DFT results

crystal; symmetry; system; method; result
Bi2GeTe4; R-3m, no. 166; neutral tellurium vacancy, 6c site (0, 0, 0.13), under Te-rich conditions; r2SCAN+rVV10; formation enthalpy 1.6 eV
AlP3Sr3; Pnma, no. 62; T/K = 600; r2SCAN+rVV10; "median heat-carrier speed in the least thermally conductive direction 2.1 km s⁻¹; median heat-carrier lifetime in the least thermally conductive direction 8.3 ps"